{"compound": "Cd4SSe2Te", "space_group": "P3m1, No. 156", "method": "Stillinger-Weber (force field)", "cell volume V (8 atoms) [Å³]": 227.1}
{"compound": "Ag3Ge15O26", "space_group": "Pm, No. 6", "method": "r²SCAN", "cell volume V [Å³]": 473.4, "number of formula units Z": 1}
{"compound": "KTlAu2I4", "space_group": "I222", "method": "PET-MAD-S 1.6 (machine-learned potential)", "cell volume V (Z = 2) [Å³]": 621.4}
{"compound": "Ce3Pd3Bi4", "space_group": "I-43d", "method": "r2SCAN+rVV10", "cell volume V [Å³]": 1012, "number of atoms in the cell": 40}
{"compound": "FeF3", "space_group": "P6/mmm, No. 191", "method": "r2SCAN+U", "cell volume V [Å³]": 186.6, "number of formula units Z": 3}
{"compound": "NbMo2S3Se3", "space_group": "P3m1", "method": "r2SCAN+D3(BJ)", "cell volume V [Å³]": 174.7, "number of atoms in the cell": 9, "volume per atom [Å³]": 19.41}
{"compound": "In5GaAs3Sb3", "space_group": "P3m1, No. 156", "method": "MACE-MPA-0 (machine-learned potential)", "cell volume V [Å³]": 383.4, "number of formula units Z": 1, "volume per atom [Å³]": 31.95}
{"compound": "K2ZrCl2I4", "space_group": "C2/m", "method": "r²SCAN", "cell volume V [Å³]": 682.8, "number of atoms in the cell": 18}